At the r2SCAN level, K3NbMoO7 [Cmc21] shows a total spin moment per formula unit of 0.00 μB.

At the PBE level, KH3 [Cmcm] shows a total spin moment per formula unit of 0.00 μB.

According to r2SCAN, La2O(CN2)2 [C2/c] has a total spin moment per formula unit of 0.00 μB.

According to PBEsol, LaB2C2 [P4/mbm] has a total spin moment per formula unit of 0.00 μB.

According to r2SCAN+rVV10, Au2RuTe3 [C2/c] has a total spin moment per formula unit of 0.00 μB.

At the r2SCAN level, Mg2IrTcO6 [R3] (remark: the magnetic order is undecided) shows a total spin moment per formula unit of 2.0 μB.

At the PBEsol level, VRuPtAu [Pmmm] shows a total spin moment per formula unit of 0.47 μB.

At the HSE06+D3 level, Ag2CdSeI2 [Cmc21] shows a total spin moment per formula unit of 0.00 μB.

According to r2SCAN, NaTlIn4 [Immm] has a total spin moment per formula unit of 0.00 μB.

At the r2SCAN+U level, CuMn2F6 [Cmc21] shows a total spin moment per formula unit of 0.00 μB.

According to revTPSS, CoS2 [Pa-3] has a total spin moment per formula unit of 1.00 μB.

At the r2SCAN level, ZnPd2AuO6 [Cmmm] shows a total spin moment per formula unit of 0.00 μB.

At the r2SCAN level, ZrRu2O5 [C2/c] shows a total spin moment per formula unit of 0.00 μB.

At the r2SCAN level, Ag2CdGeTe2Se2 [C2] shows a total spin moment per formula unit of 0.00 μB.

At the r2SCAN level, Ag3Sb [Pmm2] shows a total spin moment per formula unit of 0.00 μB.

According to r2SCAN, KBaRu4Ge4 [F222] has a total spin moment per formula unit of 0.00 μB.

At the r2SCAN level, ReCoBe [Imma] shows a total spin moment per formula unit of 0.88 μB.

According to r2SCANh, MgZrN2 [I41/amd] has a total spin moment per formula unit of 0.00 μB.

At the PBEsol level, KCuMnF6 [C2/c] shows a total spin moment per formula unit of 3.00 μB.

At the r2SCAN level, YSc2In3 [P4/mmm] shows a total spin moment per formula unit of 0.00 μB.

At the r2SCAN+rVV10 level, Ba2TiS4 [Pnma] shows a total spin moment per formula unit of 0.00 μB.

According to r2SCAN, NaB5C [I4/mmm] has a total spin moment per formula unit of 0.00 μB.

At the r2SCAN level, NaMoSi2O6 [P-1] shows a total spin moment per formula unit of 2.0 μB.

At the r2SCAN level, Ni8Zn8B [I4/mmm] shows a total spin moment per formula unit of 0.00 μB.